Calculations on Zn3Pd5 [Cmmm] with GGA-PBEsol yield a unit-cell volume of 224.3 Å³ and a number of formula units Z of 2. Calculations on Fe2Si2U [I4/mmm] with DFT-LDA yield a unit-cell volume (Z = 2) of 136.4 Å³ and a volume per atom of 13.64 Å³. Calculations on AsSb2SeY4 [Cmmm] with PET-OMat-S (machine-learned potential) yield a unit-cell volume (16 atoms) of 437.5 Å³. With HSEsol+SOC, we obtain for AuCuTe2 [P3m1] a unit-cell volume (4 atoms) of 104.4 Å³. Calculations on B4C2SSe [I-4] with r²SCAN yield a unit-cell volume of 149.4 Å³ and a number of formula units Z of 2. With r²SCAN+rVV10, we obtain for WPtS2Se2 [C2/m] a unit-cell volume of 247.4 Å³ and a number of formula units Z of 2. With N12, we obtain for SC16 AsGa a unit-cell volume of 330.4 Å³ and a number of atoms in the cell of 16. Calculations on Ba2HfO6Zr [P4/mmm] with GGA-PBE yield a unit-cell volume of 150.5 Å³ and a number of atoms in the cell of 10. With r²SCAN+D4, we obtain for C6H10N2O4 [Ibam] a unit-cell volume of 687.3 Å³, a number of formula units Z of 4 and a volume per atom of 7.810 Å³. With r²SCAN+rVV10, we obtain for K2Li2PaTe4 [C2/m] a unit-cell volume (Z = 2) of 577.4 Å³. Calculations on ZnGeAs2 [Pna21] with r²SCAN+rVV10 yield a unit-cell volume of 356.3 Å³, a number of atoms in the cell of 16 and a volume per atom of 22.27 Å³. Calculations on InNaTe2 [I4/mcm] with r²SCAN+rVV10 yield a unit-cell volume (16 atoms) of 494.2 Å³. Calculations on PdPt5Cu4 [P2/m] with HISS yield a unit-cell volume of 139.0 Å³, a number of atoms in the cell of 10 and a volume per atom of 13.90 Å³. Calculations on IrMgSn2 [Cmcm] with r²SCAN yield a unit-cell volume of 326.4 Å³, a number of atoms in the cell of 16 and a volume per atom of 20.40 Å³. With MACE-MPA-0 (machine-learned potential), we obtain for Al2CoCu3Hf2 [P3m1] a unit-cell volume of 120.5 Å³ and a number of atoms in the cell of 8. With SevenNet-l3i5+D3(BJ) (machine-learned potential), we obtain for C10H8ClN3 [P-1] a unit-cell volume (44 atoms) of 429.9 Å³.